Calculated properties

Calculations on a (2 0 -1)-oriented surface of NbP2 (#12) (terminated by P over P and Nb) with DFT-r2SCAN yield a tensile surface stress averaged over directions of 0.4 N/m.
Calculations on a (0 1 0)-oriented surface of SnAg2Se3 (#44) (terminated by AgSe over SnSe) with r2SCAN+rVV10 yield a tensile surface stress averaged over directions of -0.2 N/m.
Calculations on a (1 0 0)-oriented surface of Fe2K9S7 (#198) (terminated by K over KS) with r2SCAN+rVV10 yield a tensile surface stress averaged over directions of 0.3 N/m.
With DFT-r2SCAN, we obtain for the (101) surface of Sc2Te (Pnma) (ending in Sc over Sc, Te, Sc, Te and Sc) a tensile surface stress averaged over directions of -0.1 N/m.
With DFT-r2SCAN, we obtain for a (1 0 1)-oriented surface of chalcopyrite ZnGeAs2 (terminated by a half-occupied layer of As over Zn, As and Ge) a tensile surface stress averaged over directions of 1.6 N/m.
Calculations on the (100) surface of Pd5AuGe (P4/mmm) (ending in half a plane of Pd2Au over Pd3Ge) with DFT-r2SCAN yield a tensile surface stress averaged over directions of 1.3 N/m.
With r2SCAN+U, we obtain for the (101) surface of K2TiF5 (Pnma) (ending in 2 K over KF2) a tensile surface stress averaged over directions of 0.1 N/m.
With DFT-r2SCAN, we obtain for the (100) surface of Y3Ag2Zn9 (Immm) (ending in Y3Ag2Zn9 over Y3Ag2Zn9) a tensile surface stress averaged over directions of 1.2 N/m.
Calculations on the (110) surface of Ca7In3O2 (Cmmm) (ending in half a plane of Ca over CaO, Ca and In) with DFT-r2SCAN yield a tensile surface stress averaged over directions of 0.9 N/m.
With DFT-r2SCAN, we obtain for a (1 1 1)-oriented surface of GaCr3 (#223) (terminated by a half-occupied layer of Cr over Ga) a tensile surface stress averaged over directions of 0.8 N/m.
With DFT-r2SCAN, we obtain for a (0 0 1)-oriented surface of Rh4HfY3 (#123) (terminated by a half-occupied layer of Y over Rh) a tensile surface stress averaged over directions of 3.2 N/m.
Calculations on a (0 0 1)-oriented surface of ZnAu3Mg2 (#123) (terminated by a half-occupied layer of Zn over Au) with DFT-r2SCAN yield a tensile surface stress averaged over directions of 0.4 N/m.